Calculated properties

trigonal V<sub>2</sub>Ni<sub>4</sub>O<sub>9</sub> [P-3c1, No. 165] was studied in r2SCAN+U, where its volume of the conventional unit cell equals 291.0 Å³ and its number of atoms in the cell equals 30. tetragonal Ga<sub>2</sub>InPSb<sub>2</sub> [I-4m2, No. 119] was studied in PET-OMat-S (machine-learned potential), where its volume of the conventional unit cell (Z = 2) equals 345.0 Å³ and its volume per atom equals 28.75 Å³. Within EAM (force field), orthorhombic AlAg [Pmmn, No. 59] (remark: doubtful: it relaxed to a cell whose proportions differ from the given one's by over 8%) is found to have a volume of the conventional unit cell of 66.77 Å³, a number of formula units Z of 2 and a volume per atom of 16.69 Å³. Within PET-OMAD-S (machine-learned potential), Cd6SSe2Te3 [Pmm2] is found to have a volume of the conventional unit cell (12 atoms) of 365.4 Å³ and a volume per atom of 30.45 Å³. hexagonal AlTi [P-6m2, No. 187] was studied in PET-OMat-S (machine-learned potential), where its volume of the conventional unit cell (2 atoms) equals 33.22 Å³. Within BEEF-vdW, BaCaAg2As2 [P-3m1] is found to have a volume of the conventional unit cell (6 atoms) of 155.9 Å³. cubic Hg<sub>2</sub>Mg<sub>2</sub>OF<sub>6</sub> [Fd-3m, No. 227] was studied in DFT (r2SCAN), where its volume of the conventional unit cell (88 atoms) equals 1096 Å³. Within Tersoff (force field), cubic ordered Ge<sub>0.125</sub>Si<sub>0.875</sub> [P-43m, No. 215] is found to have a volume of the conventional unit cell of 162.7 Å³ and a number of atoms in the cell of 8. Within r2SCAN+rVV10, fcc Mo is found to have a volume of the conventional unit cell of 63.29 Å³ and a number of atoms in the cell of 4. Within DFT (r2SCAN), PtBe [P63/mmc] is found to have a volume of the conventional unit cell (4 atoms) of 47.68 Å³ and a volume per atom of 11.92 Å³. Within DFT (r2SCAN), monoclinic CdMgTeSe [Cc, No. 9] is found to have a volume of the conventional unit cell of 493.1 Å³ and a number of formula units Z of 4. tetragonal AcLaO<sub>2</sub> [P4/mmm, No. 123] was studied in DFT (r2SCAN), where its volume of the conventional unit cell (Z = 1) equals 72.68 Å³.